DFT results

tetragonal RhNi3Cu4 in I4/mmm, no. 139, at 20 GPa
functional: HSE06
calculated electronic band gap: 0.00 eV

rhombohedral V3Mo4 in R-3, no. 148
functional: r²SCAN
intraband plasma frequency: 7.00 eV
root-mean-square Fermi velocity: 7.01 ×10⁵ m/s
ρλ: 7.34 ×10⁻¹⁶ Ω m²
min. plasma freq.: 6.84 eV
maximum plasma frequency: 7.32 eV
ρλ product along the best axis: 6.75 ×10⁻¹⁶ Ω m²

monoclinic BaBiGaO4 in P2_1/m, no. 11
functional: r²SCAN
mh* at 2° from [10−1]: 7.0 mₑ
effective hole mass parallel to b: 9.6 mₑ
mh* at 12° from [101]: 24 mₑ

kappa-Zr9Mo4O3
functional: r²SCAN
V/N: 17.2 Å³/atom

orthorhombic Gd2Pt in Pnma, no. 62
functional: r²SCAN
DOS at EF with SOC: 0.81 per eV per atom

GeSi2 in P63/mmc, Ga substituting for Ge, 1 in 12
functional: PBEsol
substitution energy: 0.24 eV

tetragonal Ba2InO3F in P4/nmm, no. 129, conduction-band electrons
functional: HSE06+SOC
maximum S²σ/τ at 600 K for abs(S) ≥ 100 μV/K: 7.9 ×10¹⁰ W/(m K² s)

cubic La2Pa2O7 in Fd-3m, no. 227
functional: r²SCAN
effective mass of electrons: 23.00 mₑ

monoclinic SrSc2F8 in C2/m, no. 12, interstitial F
functional: HSE06
E(+/0) - E_VBM: 0.80 eV
E_CBM - E(+/0): 7.30 eV
E(0/-) - E_VBM: 2.01 eV
E_CBM - E(0/-): 6.09 eV

orthorhombic BaGa2O4 in Cmc2_1, no. 36
functional: r²SCAN
Ga–O nearest-neighbor distance: 1.84 Å
Ba–O nearest-neighbor distance: 2.67 Å

rhombohedral NiPbBr6 in R-3, no. 148
functional: PBEsol+DMFT
max. long-lived d moment (PM state): 0.057 Bohr magnetons
largest unscreened (instantaneous) d-shell local moment: 1.087 Bohr magnetons

Cu2TiSn in Pmmn
functional: r²SCAN
mean net atomic charge of Cu from Bader analysis: -0.44 e
mean net atomic charge of Ti from Bader analysis: 1.33 e
mean net atomic charge of Sn from Bader analysis: -0.44 e

tetragonal Ti5NbSb2 in P-4m2, no. 115
functional: r²SCAN
product of resistivity and electron mean free path along the least favourable axis: 23.6 ×10⁻¹⁶ Ω m²
spin polarization of the current: 12 %

orthorhombic Ca3Zn2In2 in Cmmm, no. 65
functional: r²SCAN
product of resistivity and electron mean free path along the least favourable axis: 22.8 ×10⁻¹⁶ Ω m²

orthorhombic CsK4GaO4 in Pbca, no. 61
functional: r2SCAN+SOC
r²SCAN bandgap including SOC: 2.97 eV

orthorhombic Y3As2S in Immm, no. 71
functional: r²SCAN
magnitude of CQ(S): 1.18 MHz
highest-frequency S NQR line: 0.596 MHz

orthorhombic Y5Ge6(110) surface in Cmmm, no. 65, Ge termination above Y, Ge and Y
functional: r²SCAN
out-of-plane displacement of outer germanium atoms (positive away from the slab centre): 0.01 Å

trigonal GeSi5C6 in P31m, no. 157, on the lattice of SnSi5C6
functional: r²SCAN
average nearest-neighbor distance: 1.923 Å
mean distance between the germanium site and the 4 closest atoms: 2.006 Å

CsSn2Cl5 in I4/mcm
functional: r2SCAN+rVV10 shifted to the HSE06 gap
ordinary refractive index at 589 nm: 2.12
refractive index at 589 nm for light polarized along c: 2.03

orthorhombic Al3GaSb2Bi2 in Fmm2, no. 42
functional: HSE06
cell length a: 8.841 Å
cell length b: 8.841 Å
c: 12.52 Å
mass density: 5.512 g/cm3
average nearest-neighbor distance: 2.695 Å
shortest Al nearest-neighbour distance: 2.685 Å

orthorhombic YZrCu4 in Pmmm, no. 47
functional: r²SCAN
calculated electronic band gap: 0.00 eV

CdGaSbSe in R3m
functional: r2SCAN+rVV10
V/N: 28.4 Å³/atom

beta-Si3N4, Si-site P
functional: r²SCAN
remark: some electrons of P_Si(-3) may be the host's own
metastable E(2-/3-) - E_VBM: 4.10 eV

CaCuGe2O6 in C2/c
functional: r²SCAN
E(VB) − E(VB−1) in the spin channel of the valence-band maximum: 0.52 eV

tetragonal Tl2GeBrCl3 in I4mm, no. 107
functional: HSE06
calculated smallest valence-to-conduction band separation at the same k-point: 1.94 eV
bandgap calculated with spin–orbit coupling (SOC): 1.87 eV
calculated minimum direct band gap with spin-orbit coupling: 1.87 eV

hexagonal Nb3Cr in P6_3/mmc, no. 194
functional: optB88-vdW
remark: doubtful: it includes the strain energy of another functional's geometry
formation enthalpy: 0.17 eV per atom

V2MoCr in Fm-3m
functional: MACE-MPA-0 (machine-learned potential)
vL (polycrystal): 6.618 km s⁻¹
vt (polycrystal): 2.968 km s⁻¹
Debye temperature (elastic): 418.7 K

monoclinic BaV3O8 in C2/m, no. 12, -1% biaxial strain in the (001) plane
functional: r²SCAN
net spin moment: 0.08 μ_B/atom

orthorhombic La5Sn11 in Immm, no. 71
functional: r²SCAN
DOS at EF with SOC: 0.46 per eV per atom

monoclinic Sr6Sc2Al4O15 in C2, no. 5
functional: r²SCAN
formation enthalpy: -3.36 eV per atom

orthorhombic CuGeON in Pmc2_1, no. 26, conduction-band electrons
functional: HSE06+SOC
S (900 K, doping 1e+18 cm⁻³): -567 μV/K
S (900 K, doping 1e+19 cm⁻³): -371 μV/K
S (900 K, doping 1e+20 cm⁻³): -194 μV/K
S (900 K, doping 1e+21 cm⁻³): -97 μV/K

monoclinic Rb2Si2S5 in C2/c, no. 15
functional: r²SCAN
non-SOC r2SCAN band gap: 3.74 eV